First-principles data

With r2SCAN+rVV10, we obtain for K$_2$Cu$_2$HgBr$_6$ [#12] a formation enthalpy of -0.95 eV/atom.

Calculations on AuVSe3 [Cmcm] with r2SCAN+rVV10 yield a density ρ of 8.24 g/cc, an energy relative to competing phases of 149 meV/atom, a cohesive energy of 3.77 eV/atom and a DOS(E$_F$) of 0.10 per eV per atom.

Calculations on Ta$_2$V$_3$Mn [#166] with r2SCAN meta-GGA yield an absorptive part of the interband relative permittivity at 3 eV of 20 and an absorptive part of the interband relative permittivity at 5 eV of 14.

With r2SCAN+rVV10, we obtain for moncheite (platinum ditelluride) an average phonon frequency of the Pt atoms of 121 1/cm and an average phonon frequency of the Te atoms of 123 1/cm.

With r2SCAN meta-GGA, we obtain for Sr$_2$CaF$_7$ [#12] a density ρ of 4.10 g/cc.

Calculations on amorphous Ge23Ga5Se72 with r2SCAN+rVV10 (remark: a learned potential made the glass) yield a density ρ of 4.11 g/cc.

With r2SCAN meta-GGA, we obtain for Y$_4$Zn$_5$Ge$_6$ [#36] a bulk elastic modulus of 83 GPa.

With r2SCAN with hybrid band edges, we obtain for an amorphous Si$_{0.7}$Ge$_{0.3}$O$_2$/4H-SiC gate stack (remark: a learned potential made the glass) a VBO (barrier for holes from 4H-SiC into Si$_{0.7}$Ge$_{0.3}$O$_2$) of 3.072 eV.